Task: estimate the HSE06 result for MgMoN2 (space group P-6m2).
Answer: calculated E$_{g}$^dir 1.68 eV and calculated band-gap energy (incl. SOC) 0.74 eV

Q: What does MACE-MPA-0 (machine-learned potential) give for MgRuIrSn (space group #216) (remark: without LO-TO splitting)?
A: The ω$_{max}$(Γ) is 270 cm^-1.

Q: What does r²SCAN give for BaSiTeO$_{6}$ (space group #163) (at 300 K)?
A: The lattice thermal conductivity along the a axis within a single 100 nm grain is 7.5 W/(m K), the intragranular κ$_{lat}$ along the b axis (grain size 100 nm) is 7.5 W/(m K) and the c-axis κ$_{ph}$ within one 100 nm crystallite is 3.0 W/(m K).

Task: estimate the r²SCAN result for Sr$_{2}$RhAu$_{3}$Sn$_{4}$ (space group #115).
Answer: plasma frequency 4.77 eV, RMS Fermi velocity 6.65 ×10⁵ m/s, ρλ 15.3 ×10⁻¹⁶ Ω m², ħω_p,min 3.03 eV, maximum plasma frequency 5.43 eV and resistivity–mean free path product along the best axis 11.6 ×10⁻¹⁶ Ω m²

Task: estimate the PBEsol result for a neutral Si vacancy in Y$_{3}$NiGa$_{3}$Si$_{2}$ (space group #157) (27-atom cell).
Answer: electronic density of states near the Fermi level (within about 0.4 eV) 0.426 states/eV per atom

Task: estimate the r2SCAN+U result for a (110)-oriented surface of HfVO$_{4}$ (space group #12) (O-terminated, with O and V beneath).
Answer: surface energy γ 0.97 J/m^2

Task: estimate the r²SCAN result for Mg$_{8}$RuGa$_{2}$ (space group #12).
Answer: interband part of Im ε(ω) at a photon energy of 3 eV 15 and interband part of Im ε(ω) at a photon energy of 5 eV 2.9

Task: estimate the r2SCAN+rVV10 result for C$_{12}$H$_{12}$F$_{4}$O$_{8}$Zn (space group #2).
Answer: B/G 1.78, longitudinal sound velocity 3.89 km/s, speed of sound (transverse waves) 2.21 km/s, average sound velocity 2.45 km/s, T$_{D}$ 344 K and minimum lattice thermal conductivity 1.0 W/(m K)

Q: What does r²SCAN give for Zr$_{2}$CoPd (space group #12)?
A: The elastic constant C$_{46}$ is -25.9 GPa.

Task: estimate the r2SCAN+rVV10 result for K$_{2}$NaScAs$_{2}$ (space group #72).
Answer: electron effective mass m$_{e}$* along the c direction 1.2 m₀, b-axis electron effective mass 1.6 m₀ and electron effective mass along the a axis 2.3 m₀

Q: What does HSE06+SOC give for Hf2TiPt4Sb4 (space group I-42m)?
A: The intrinsic charge-carrier density (n$_{i}$, 600 K) is 6.5e+14 cm^-3 and the intrinsic charge-carrier density (n$_{i}$, 900 K) is 7.4e+16 cm^-3.

Task: estimate the r2SCAN+rVV10 shifted to the HSE06 gap result for Tl2PbZrS4 (space group C2/c).
Answer: n at 589 nm along the indicatrix axis 29° from the crystallographic c axis 3.37, refractive index at 589 nm in a direction 10° from the a axis 3.46 and n (E ∥ b, λ = 589 nm) 3.47

Q: What does r²SCAN give for TiNbAs (space group Pmmn)?
A: The interband part of Im ε(ω) at a photon energy of 0.5 eV is 97, the interband part of Im ε(ω) at a photon energy of 0.75 eV is 58, the interband part of Im ε(ω) at a photon energy of 1 eV is 37, the interband part of Im ε(ω) at a photon energy of 1.25 eV is 28, the interband part of Im ε(ω) at a photon energy of 1.5 eV is 28 and the interband part of Im ε(ω) at a photon energy of 2 eV is 25.

Q: What does r2SCAN+SOC give for half-Heusler HfRhSb (space group F-43m) (remark: The undoped crystal's own electrons and holes change the coefficient by 10 μV/K or more up to 10¹⁸ per cm³ at 900 K, and the second set's often at heavier doping and lower temperature too. Those values hang on the gap, and on giving electrons and holes the same relaxation time. HSE06 gives these bands a gap of 1.44 eV)?
A: The Seebeck coefficient α at 600 K without doping is 378 μV K⁻¹ and the Seebeck coefficient α at 900 K without doping is 230 μV K⁻¹.

Task: estimate the r²SCAN result for indium antimonate (space group #14).
Answer: formation energy relative to the convex hull 12 meV per atom, energy of cohesion 4.43 eV/atom, mass density 6.94 g/cm3 and formation enthalpy with spin-orbit coupling -1.703 eV/atom
Experimentally, InSbO4 (monoclinic) has a density of 6.89 g/cm³.

Q: What does HSE06+SOC give for electrons in Sr5Nb4O15 (space group P-3m1)?
A: The Seebeck coefficient α for a doping density of 1e+18/cm³ at 300 K is -538 μV K⁻¹, the Seebeck coefficient α for a doping density of 1e+19/cm³ at 300 K is -344 μV K⁻¹, the Seebeck coefficient α for a doping density of 1e+20/cm³ at 300 K is -184 μV K⁻¹ and the Seebeck coefficient α for a doping density of 1e+21/cm³ at 300 K is -114 μV K⁻¹.

Q: What does r2SCAN+rVV10 give for ZrNbSe$_{4}$ (space group #12)?
A: The mean Bader atomic volume of zirconium is 13.2 Å^3, the mean Bader atomic volume of niobium is 13.7 Å^3 and the mean Bader atomic volume of selenium is 28.8 Å^3.

Task: estimate the r²SCAN result for KCuTiSe3 (space group P21/m).
Answer: formation energy relative to the convex hull 6 meV per atom, energy of cohesion 3.99 eV/atom and mass density 4.57 g/cm3

Task: estimate the r²SCAN result for Ta$_{2}$S (space group #57).
Answer: elastic constant C$_{44}$ 56.9 GPa, elastic constant C$_{55}$ 76.5 GPa and elastic constant C$_{66}$ 75.5 GPa

Task: estimate the HSE06 result for a Ga-for-Al substitution in a-O-Al-Si (25 at.% Al and 12.5 at.% Si, balance O) (mean over sites) (remark: this method failed its lab check; a learned potential made the glass; HSE06 spreads holes too much in silica; the carrier often lies away from the defect).
Answer: (0/+) defect level above the top of the valence band 0.49 eV and (0/+) defect level below the bottom of the conduction band 5.25 eV

Q: What does r2SCAN+rVV10 give for Cs$_{3}$Hg$_{2}$Br$_{7}$ (space group #65)?
A: The calculated smallest same-k valence-to-conduction gap with SOC is 1.01 eV.

Task: estimate the r2SCAN+rVV10 with HSE06 band edges result for a SrTiO$_{3}$(110)/cubic GaN(110) stack.
Answer: barrier height for holes going from the film to the substrate -1.36 eV and barrier height for electrons going from the substrate to the film -1.03 eV
Experimentally, the interface of GaN with SrTiO3 has a valence band offset of 0.1 eV (GaN's edge is the higher, MBE film, XPS) and a conduction band offset of 0.2 eV (GaN's edge is the higher, MBE film, XPS).

Q: What does r2SCAN+U give for Li$_{4}$FeVTe$_{2}$O$_{12}$ (space group #1)?
A: The splitting between the top valence band and the next same-spin band is 0.13 eV.

Q: What does r2SCAN+U give for a (001)-oriented surface of Sr$_{3}$CaMn$_{2}$O$_{8}$ (space group #99) (O-terminated, with Sr, MnO$_{2}$ and Sr beneath, from the bulk band edges)?
A: The surface electron affinity is 2.57 eV.